Simulation summary

Ba2RhPt in Amm2 by DFT (r2SCAN) → colour CIELAB (L*) 71, colour CIELAB (a*) 2, colour CIELAB (b*) -3, colour CIELAB (C*) 3